{"compound": "cubic V6AlGe", "space_group": "Pm-3", "method": "Meep, on r²SCAN", "wire-grid extinction ratio at 248 nm [dB]": 27.9, "wire-grid transmittance at 248 nm [%]": 48}
{"compound": "chalcopyrite LiGaTe2", "space_group": "I-42d", "system": "gap: HSE06, wavelength: 248, period: 100, width: 30, height: 100", "method": "Meep, on r²SCAN with the gap of HSE06", "wire-grid extinction ratio at 248 nm [dB]": 29.4, "wire-grid transmittance at 248 nm [%]": 54}
{"compound": "ilmenite-type CuVO3", "space_group": "R-3", "method": "Meep, on r²SCAN+U with the gap of HSE06", "wire-grid extinction ratio at 248 nm [dB]": 38.1, "wire-grid transmittance at 248 nm [%]": 44}
{"compound": "hexagonal KPd3Tl2", "space_group": "P6/mmm", "method": "Meep, on r²SCAN", "wire-grid extinction ratio at 248 nm [dB]": 14.6, "wire-grid transmittance at 248 nm [%]": 39}
{"compound": "SrIrAs2", "space_group": "Cmcm", "system": "gap: HSE06, wavelength: 248, period: 100, width: 30, height: 150", "method": "an index that was given by hand", "remark": "with an index that was given by hand", "wire-grid extinction ratio at 248 nm [dB]": 25.3, "wire-grid transmittance at 248 nm [%]": 45, "film's refractive index n at 248 nm": 1.77, "film's extinction coefficient k at 248 nm": 2.15}
{"compound": "tetragonal Ge5AsTe4", "space_group": "I4/mmm", "method": "Meep, on r²SCAN+rVV10", "wire-grid extinction ratio at 248 nm [dB]": 10.2, "wire-grid transmittance at 248 nm [%]": 41}
{"compound": "rhombohedral LiScS2", "space_group": "R-3m", "method": "Meep, on r²SCAN with the gap of HSE06", "wire-grid extinction ratio at 248 nm [dB]": 17.2, "wire-grid transmittance at 248 nm [%]": 57}
{"compound": "Tl2Nb2O7", "space_group": "Ima2", "method": "Meep, on r²SCAN with the gap of HSE06", "wire-grid extinction ratio at 248 nm [dB]": 41.2, "wire-grid transmittance at 248 nm [%]": 37}
{"compound": "hexagonal LiSrCd4", "space_group": "P6/mmm", "method": "Meep, on r²SCAN", "wire-grid extinction ratio at 248 nm [dB]": 11.1, "wire-grid transmittance at 248 nm [%]": 37}